First-principles data

Calculations on PdNiLa2Si4 (Amm2, #38) with r2SCAN meta-GGA (remark: metallic, and in good metals electrons carry most of the heat) yield a bulk over shear modulus of 1.78, a longitudinal sound speed of 5.68 km/s, a transverse sound speed of 3.21 km/s, a mean sound speed of 3.57 km/s, a Debye temperature of 400 K and a minimum lattice thermal conductivity of 0.95 W/(m K).

Calculations on Be2Ge2AsP3 (C2, #5) (bands: hse06, direction: fastest, kelvin: 300, field: 100, length: 50, mass: 0.175, alpha: 0.4) with ensemble Monte Carlo (on r2SCAN's valleys corrected by HSE06, with an input set by hand) (remark: with an input chosen by hand) yield a maximum drift velocity of electrons of 1.699 10⁷ cm/s, a field at which electrons reach 90% of their maximum velocity of 21 kV/cm, a fall of the electrons' velocity between the field of its maximum and twice that field of 13 %, a drift velocity of electrons at 100 kV/cm of 1.31 10⁷ cm/s, a mean energy of electrons at 100 kV/cm of 0.822 eV and a mean velocity of electrons over their first 50 nm at 100 kV/cm of 2.81 10⁷ cm/s.

With r2SCAN meta-GGA, we obtain for Pd4RhFe3 (Pmma, #51) a mean Bader charge (Fe) of 0.64 e, a mean Bader charge (Rh) of -0.22 e and a mean Bader charge (Pd) of -0.43 e.

Calculations on rhombohedral potassium niobate with HSE06 hybrid DFT yield a calculated smallest direct gap of 4.617 eV.